Computed values

## monoclinic Ba2FeAs2O6 (space group No. 12)
r2SCAN+U results
site-projected magnetic moment of Fe: 3.44 μB

## orthorhombic BiGe2Te4 (space group No. 63)
r2SCAN+rVV10 results
E_form: -0.03 eV/atom

## UO3 (space group P212121), +1.8% shear strain between [100] and [010]
DFT (r2SCAN) results
elastic strain energy: 1.327 meV per atom
τ: 1.744 GPa

## tetragonal Sr-Mg-Al compound SrMg8Al4 (space group No. 139)
DFT (r2SCAN) results
minimum Al–Al interatomic distance: 2.85 Å
Mg–Al nearest-neighbor distance: 2.90 Å
minimum Mg–Mg interatomic distance: 2.95 Å
Sr–Mg nearest-neighbor distance: 3.53 Å

## Pd2AgCd3 (space group P4/mmm)
DFT (r2SCAN) results
imaginary part of the interband dielectric function at 0.5 eV: 60
imaginary part of the interband dielectric function at 0.75 eV: 26
imaginary part of the interband dielectric function at 1 eV: 14
imaginary part of the interband dielectric function at 1.25 eV: 7.7
imaginary part of the interband dielectric function at 1.5 eV: 5.4
imaginary part of the interband dielectric function at 2 eV: 5.2

## triclinic Be2Nb2O7 (beryllium niobium oxide) (space group No. 2), (1 0 3) surface
DFT (PBEsol) results
γ_surf: 0.83 J/m2

## orthorhombic Y-Al-Zn compound Y4Al5Zn (space group No. 38), [100] axis strained uniaxially by +0.5%
hybrid DFT (HSE06) results
density of electronic states g(E) within roughly 0.2 eV on either side of the Fermi level: 0.611 states/eV per atom
elastic strain energy: 0.210 meV per atom
longitudinal stress in uniaxial tension (+) or compression (−): 0.648 GPa

## amorphous Y3Al5O12
r2SCAN+rVV10 results
remark: a learned potential made the glass
mass per unit volume: 3.98 g/cm³

## monoclinic Cs2HgZn2SnTe6(1 1 0) surface (space group No. 15)
r2SCAN+rVV10 results
remark: may be polar
γ_surf: 0.36 J/m2

## rhombohedral SnNb2O6 (tin niobium oxide) (space group No. 160)
DFT (r2SCAN) results
remark: signs depend on the cell's orientation
second-order NLO tensor element d33: 23.1 pm/V
second-order NLO tensor element d31: 6.56 pm/V
second-order NLO tensor element d22: -2.67 pm/V

## CsNa2BiBr6 (space group R3), +2.4% biaxial strain in the (0001) plane, other dimensions held
DFT (PBEsol) results
elastic strain energy: 3.567 meV per atom
half-trace of the in-plane stress tensor (compression negative): 0.645 GPa

## tetragonal Li4TiS4 (lithium titanium sulfide) (space group No. 121)
DFT (PBEsol) results
bulk modulus: 27 GPa

## Y2RhIn8 (space group P4/mmm)
DFT (r2SCAN) results
G: 35.2 GPa
Young's modulus: 90.6 GPa
Poisson's ratio ν: 0.29
theoretical density: 7.73 g/cm³
bulk modulus B: 70.7 GPa
universal anisotropy index A^U: 0.05

## CaZnGeO4 (space group Pnma), (112) surface
DFT (r2SCAN) results
γ_surf: 1.14 J/m2

## orthorhombic LaCuO3 (lanthanum copper oxide) (space group No. 40)
DFT (r2SCAN) results
high-frequency dielectric constant: 6.16
ionic dielectric constant: 7.55
refr. index: 2.48
birefringence Δn: 0.635
sub-bandgap reflectance: 0.181
electronic polarizability: 10.5 Å³ per formula unit

## triclinic C14H18O2 (space group No. 2)
r2SCAN+rVV10 results
average net Bader charge per C atom: 0.12 e
average net Bader charge per H atom: 0.04 e
average net Bader charge per O atom: -1.21 e

## orthorhombic AlNOF4 (space group No. 57)
hybrid DFT (HSE06) results
calculated direct band gap: 4.82 eV

## monoclinic RbMnSbTe3 (space group No. 11)
r2SCAN+rVV10 shifted to the HSE06 gap results
zero-frequency electronic refractive index: 3.07
high-frequency dielectric constant: 9.43
real part of the complex refractive index at 589 nm: 4.25
birefringence Δn at long wavelengths: 0.512
birefringence (λ = 589 nm): 1.699
E_onset (direct absorption, α = 1/μm): 1.88 eV

## monoclinic Sr2CaPtO6 (strontium calcium platinum oxide) (space group No. 14)
DFT (r2SCAN) results
pressure coefficient of the highest-frequency mode: 6.9 cm-1/GPa
mode Grüneisen parameter γ of the highest optical phonon: 1.19
minimum mode Grüneisen parameter γ_min (ω ≥ 50 cm-1): 0.47
K_0: 123 GPa

## orthorhombic SrYCuS3 (strontium yttrium copper sulfide) (space group No. 63)
r2SCAN shifted to the HSE06 gap results
calculated energy difference ΔE (absorption onset minus band gap): 0.67 eV
E_onset (direct absorption, α = 10/μm): 3.98 eV
optical absorption coefficient for vertical transitions at a wavelength of 589 nm: 0.00 per μm
ideal solar cell efficiency for a 0.5 μm thick absorber with direct absorption only: 4.8 %

## Ti2SnPtS8 (space group P3m1), -1.6% biaxial strain in the (0001) plane
MN15 results
calculated bandgap: 2.45 eV

## Cu2InAlSeS3 (space group P1), Zn on Al's site
a hydrogen-like model (on r2SCAN's band mass) results
remark: a hydrogen-like estimate
defect acceptor level above the valence band edge: 0.11 eV
min(E_T − E_V, E_C − E_T) for the deepest defect level: 0.11 eV

## MgNb2O4 (space group Pbcm), electrons
r2SCAN + spin-orbit coupling results
(PF/τ)_max (300 K): 19 ×10¹⁰ W/(m K² s)
(PF/τ)_max (600 K): 38 ×10¹⁰ W/(m K² s)
(PF/τ)_max (900 K): 52 ×10¹⁰ W/(m K² s)

## Zr3Pd4Bi2Sb2 (space group I-42m)
r2SCAN shifted to the HSE06 gap results
calculated energy difference ΔE (absorption onset minus band gap): 0.83 eV
E_onset (direct absorption, α = 10/μm): 1.64 eV
optical absorption coefficient for vertical transitions at a wavelength of 589 nm: 52 per μm
ideal solar cell efficiency for a 0.5 μm thick absorber with direct absorption only: 9.1 %